Computed values

Within r²SCAN, Cu6TaNbS8 (space group P-4m2, no. 115) is found to have an optical permittivity ε_opt of 5.97, a lattice contribution to the static dielectric constant of 0.30, a refractive index n of 2.44, a birefringence δ of 0.001, a R (below Eg) of 0.176 and an electronic contribution to the polarizability of 49.2 Å³ per formula unit. Within r²SCAN, NbCo2B2 (space group I4/mmm, no. 139) is found to have an unscreened Drude ħω_p of 5.45 eV, a smallest eigenvalue of the unscreened plasma frequency tensor of 4.43 eV, a lowest bulk plasmon energy of 21.39 eV, a LSPR quality factor −ε′/ε″ (λ = 633 nm) of 0.08, an αs (opaque sample) of 39 % and a luminous transmittance of a 10 nm thick film of 23 %. Within r²SCAN+rVV10, Y4AsTe2Se (space group P2/m, no. 10) is found to have a density of states at the Fermi level with spin-orbit coupling of 0.37 per eV per atom. Within r²SCAN and r²SCAN+rVV10, SrCaSeS (space group R3m) (remark: signs depend on the cell's orientation) is found to have a r33 Pockels coefficient of 0.18 pm/V, a r22 Pockels coefficient of 0.06 pm/V, a r13 Pockels coefficient of 0.04 pm/V and a r51 Pockels coefficient of 0.04 pm/V.